When intermetallic CaPdAgAu (space group I-4m2, no. 119) is calculated with r2SCAN, the energy above hull (E_hull) is 74 meV atom⁻¹, the cohesive energy Ec is 3.61 eV per atom, the density of states at the Fermi level is 0.25 per eV per atom, the γ_bare is 2.36 mJ/(mol K²), the theoretical density is 10.01 g cm⁻³ and the formation energy E_f calculated with spin–orbit coupling (SOC) is -0.489 eV per atom.
When InSbTe3 (space group R3m, no. 160) (element: Sb) is calculated with PBEsol, harmonic, at constant volume, the vibrational heat capacity at 298 K from PBEsol harmonic phonon calculations is 122.5 J/(mol K).